Simulation summary

Eu3Co2In15 [P4/mbm]
functional: DFT (r2SCAN)
cell volume V: 951.6 Å³
number of atoms in the cell: 40
volume per atom: 23.79 Å³

Pb2BiInS5 [Cmc21, #36]
functional: PET-OMat-S (machine-learned potential)
remark: doubtful: it relaxed to a cell whose proportions differ from the given one's by over 8%
cell volume V: 951.2 Å³
number of atoms in the cell: 36
volume per atom: 26.42 Å³

Li2VO2F [C2/m, #12]
functional: r2SCAN+D3(BJ)
cell volume V (24 atoms): 194.8 Å³
volume per atom: 8.117 Å³

RbNa2Sc3Se6 [Cm]
functional: PET-OMat-S (machine-learned potential)
cell volume V: 613.1 Å³
number of atoms in the cell: 24
volume per atom: 25.55 Å³